DFT results

compound; method; result
Cmcm CaTi2O4(001) on Pca21 HfO2(110); r2SCAN+rVV10; "shortest distance across the interface 1.92 angstrom; interfacial dipole shift 0.41 eV"
TiSi(001) [Pnma] grown on RbO(011) [Immm]; r2SCAN+rVV10; "shortest distance across the interface 1.86 angstrom; interfacial dipole shift 3.89 eV"
BN(110) [F-43m] grown on C(100) [Fd-3m], fit 4; r2SCAN+rVV10; shortest distance across the interface 1.35 angstrom